Crystal, Space group, Method, Result
BaTmCo₄O₇ (barium thulium cobalt oxide), "P1, no. 1", r2SCAN+U, electron effective mass along the b axis 7.6 m0; electron effective mass perpendicular to the bc plane 11 m0
SrW₂O₆ (strontium tungsten oxide), "C2/m, no. 12", r2SCAN+U, electron effective mass m_e* along the a direction 3.4 m0; electron effective mass along the b axis 4.3 m0; electron effective mass perpendicular to the ab plane 12 m0
RbDyMgTe₃ (rubidium dysprosium magnesium telluride), "Cmcm, no. 63", r2SCAN+rVV10, electron effective mass m_e* along the a direction 0.23 m0; electron effective mass along the b axis 1.1 m0; conduction-band effective mass along c 1.1 m0
Tl₂PbIn₂Br₆ (thallium lead indium bromide), "C2/m, no. 12", r2SCAN+rVV10, electron effective mass at 4° from the a axis 0.32 m0; electron effective mass perpendicular to that direction 0.39 m0
SrAuO₂ (strontium gold oxide), "C2/m, no. 12", r2SCAN, m_e* at 7° from [101] 0.36 m0; electron effective mass along the b axis 0.70 m0; m_e* at 28° from [101̄] 2.2 m0
Na₃PaS₄ (sodium protactinium sulfide), "P2/c, no. 13", r2SCAN, conduction-band effective mass along c 9.9 m0; electron effective mass perpendicular to the bc plane 27 m0
KO₂SU, "P4mm, no. 99", r2SCAN, effective mass of conduction electrons within the a–b plane 8.0 m0; conduction-band effective mass along c 3.7 m0
SrY₂Te₄ (strontium yttrium telluride), "Pnma, no. 62", r2SCAN+rVV10, electron effective mass along the b axis 0.24 m0; conduction-band effective mass along c 0.76 m0; electron effective mass m_e* along the a direction 1.2 m0
manganese(II) pyrophosphate, "P2₁/c, no. 14", r2SCAN+U, effective mass of electrons at an angle of 6° to the crystallographic c axis 0.47 m0; electron effective mass along the b axis 0.48 m0; conduction-band effective mass 6° off the bc-plane normal 0.52 m0
O₈P₂PtSr, "C2/m, no. 12", r2SCAN, electron effective mass along the b axis 0.82 m0; m_e* at 3° from [101̄] 4.4 m0; electron effective mass along [101] 23 m0
K2NiO2, I4/mmm, r2SCAN+U, effective mass of conduction electrons within the a–b plane 12 m0; conduction-band effective mass along c 34 m0
O₁₂P₄V, "C2/c, no. 15", r2SCAN+U, electron effective mass at 6° from the a axis 46 m0